First-principles data

RbIBr6 [R-3m]
functional: DFT (PBEsol)
remark: without LO-TO splitting
highest-frequency Γ mode without LO–TO splitting: 188 cm⁻¹

Be4VS5 [P3m1]
functional: hybrid DFT (HSE06)
computed E_g^dir: 2.49 eV